Simulation summary

Crystal	Space group	Functional	Result
RbSn2Br5	I4/mcm	r2SCAN+rVV10 shifted to the HSE06 gap	refractive index at long wavelengths 2.21; electronic permittivity 4.89; refractive index at 589 nm 2.34; birefringence at long wavelengths 0.085; birefringence at 589 nm 0.129; Abbe number 12
PBr7	Pnma	r2SCAN+rVV10 shifted to the HSE06 gap	refractive index at long wavelengths 2.26; electronic permittivity 5.12; refractive index at 589 nm 2.55; birefringence at long wavelengths 0.433; birefringence at 589 nm 0.590; onset of direct absorption at 1 per μm 2.48 eV
BiCrBr6	C2	r2SCAN+U+rVV10 shifted to the HSE06 gap	refractive index at long wavelengths 2.20; electronic permittivity 4.83; refractive index at 589 nm 2.33; birefringence at long wavelengths 0.092; birefringence at 589 nm 0.107; onset of direct absorption at 1 per μm 2.82 eV
Ba2V2F11	#145	r2SCAN+U shifted to the HSE06 gap	refractive index at long wavelengths 1.53; electronic permittivity 2.36; refractive index at 589 nm 1.41; birefringence at long wavelengths 0.005; birefringence at 589 nm 0.150; onset of direct absorption at 1 per μm 1.91 eV
Rb2NaEuCl6	#225	r2SCAN+rVV10 shifted to the HSE06 gap	refractive index at long wavelengths 1.64; electronic permittivity 2.68; refractive index at 589 nm 1.69; onset of direct absorption at 1 per μm 2.67 eV; theoretical onset above band gap 0.09 eV
K4MgU3O12	#229	r2SCAN shifted to the HSE06 gap	refractive index at long wavelengths 1.99; electronic permittivity 3.94; refractive index at 589 nm 2.04; Abbe number 24; onset of direct absorption at 1 per μm 4.36 eV; theoretical onset above band gap 0.30 eV
YBiF6	#225	r2SCAN shifted to the HSE06 gap	refractive index at long wavelengths 1.46; electronic permittivity 2.14; refractive index at 589 nm 1.48; Abbe number 47; onset of direct absorption at 1 per μm 6.93 eV; theoretical onset above band gap 0.00 eV
Y2OTe2	#12	r2SCAN+rVV10 shifted to the HSE06 gap	refractive index at long wavelengths 3.12; electronic permittivity 9.73; refractive index at 589 nm 3.10; birefringence at long wavelengths 0.381; birefringence at 589 nm 0.474; onset of direct absorption at 1 per μm 1.03 eV
C4H9CdCl3N2O	#14	r2SCAN+rVV10 shifted to the HSE06 gap	refractive index at long wavelengths 1.69; electronic permittivity 2.86; refractive index at 589 nm 1.72; birefringence at long wavelengths 0.085; birefringence at 589 nm 0.091; Abbe number 39
Sn4GeSe6	#9	r2SCAN+rVV10 shifted to the HSE06 gap	refractive index at long wavelengths 3.31; electronic permittivity 11.0; refractive index at 589 nm 3.74; birefringence at long wavelengths 0.595; birefringence at 589 nm 0.494; onset of direct absorption at 1 per μm 1.25 eV
K4H3F	Pm-3m	r2SCAN shifted to the HSE06 gap	refractive index at long wavelengths 1.54; electronic permittivity 2.36; refractive index at 589 nm 1.57; Abbe number 24; onset of direct absorption at 1 per μm 4.56 eV; theoretical onset above band gap 0.02 eV
K2TlUS4	#10	r2SCAN+rVV10 shifted to the HSE06 gap	refractive index at long wavelengths 2.37; electronic permittivity 5.63; refractive index at 589 nm 2.59; birefringence at long wavelengths 0.386; birefringence at 589 nm 0.578; onset of direct absorption at 1 per μm 1.86 eV